First-principles data

* Ba₆PdAu (space group R3̄): r2SCAN magnetisation 0.016 T, spin polarisation at Fermi level -10 %
* GeSiSe₃ (space group C2/m): r2SCAN+rVV10 nearest neighbours (Si–Se) 2.24 Å, nearest neighbours (Ge–Se) 2.52 Å
* TiMnSn (space group P6₃/mmc): r2SCAN mean Bader basin volume (Ti) 12.7 Å³, mean Bader basin volume (Mn) 15.4 Å³, mean Bader basin volume (Sn) 24.8 Å³
* TiTa₂Mo (space group P4/mmm): r2SCAN nearest neighbours (Ta–Mo) 2.76 Å, nearest neighbours (Ti–Ta) 2.87 Å